compound, symmetry, functional, result
ZrNiRuGa, F-43m, r2SCAN, 4s-projected electron count per Ga site in the occupied bands 1.1; occupied Ga 4s band centre relative to EF -7.55 eV; 4p-projected electron count per Ga site in the occupied bands 2.4; occupied Ga 4p band centre relative to EF -3.64 eV
rhombohedral Zr2Mg3, #166, r2SCAN, 4d-projected electron count per Zr site in the occupied bands 3.2; occupied Zr 4d band centre relative to EF -1.50 eV
hexagonal In2Pd4YLa, #187, r2SCAN, 4d-projected electron count per Pd site in the occupied bands 9.3; occupied Pd 4d band centre relative to EF -3.17 eV; 5s-projected electron count per In site in the occupied bands 1.2; occupied In 5s band centre relative to EF -5.99 eV; 5p-projected electron count per In site in the occupied bands 2.1; occupied In 5p band centre relative to EF -2.67 eV
tetragonal Al4Pt3NiLa2, #115, r2SCAN, 5d-projected electron count per Pt site in the occupied bands 9.0; occupied Pt 5d band centre relative to EF -3.87 eV; 3p-projected electron count per Al site in the occupied bands 2.1; occupied Al 3p band centre relative to EF -3.14 eV
orthorhombic Hf3Ge2P, #71, r2SCAN, 3p-projected electron count per P site in the occupied bands 3.8; occupied P 3p band centre relative to EF -4.31 eV
tetragonal Ga3CoCa, #107, r2SCAN, 3d-projected electron count per Co site in the occupied bands 8.0; occupied Co 3d band centre relative to EF -1.45 eV; 4s-projected electron count per Ga site in the occupied bands 1.2; occupied Ga 4s band centre relative to EF -6.19 eV; 4p-projected electron count per Ga site in the occupied bands 2.3; occupied Ga 4p band centre relative to EF -3.02 eV
tetragonal PdCdF4, #140, r2SCAN, 4d-projected electron count per Cd site in the occupied bands 10; normalized first moment of the occupied Cd 4d projected density of states about the VBM -7.30 eV; 4d-projected electron count per Pd site in the occupied bands 8.4; normalized first moment of the occupied Pd 4d projected density of states about the VBM -1.38 eV; 2p-projected electron count per F site in the occupied bands 5.7; normalized first moment of the occupied F 2p projected density of states about the VBM -4.68 eV
tetragonal SnAu2BaSb, #119, r²SCAN+rVV10, 5p-projected electron count per Sn site in the occupied bands 2.9; occupied Sn 5p band centre relative to EF -3.19 eV; 5s-projected electron count per Sb site in the occupied bands 1.8; occupied Sb 5s band centre relative to EF -9.36 eV; 5p-projected electron count per Sb site in the occupied bands 3.7; occupied Sb 5p band centre relative to EF -3.31 eV